compound, symmetry, functional, result
SrTaO2, C2/m, PET-OMat-S (machine-learned potential), conventional cell volume (Z = 2) 107.3 Å³
tetragonal SnO, -, PBE+D3, volume of the conventional unit cell (Z = 2) 74.55 Å³; volume per atom 18.64 Å³
Sr3Cr2W2O12, R3m, r2SCAN meta-GGA, "unit cell volume (hexagonal axes, 57 atoms) 699.4 Å³"
CuHg2AlTe3Se, Pc, r2SCAN meta-GGA, conventional cell volume 474.5 Å³; number of formula units Z 2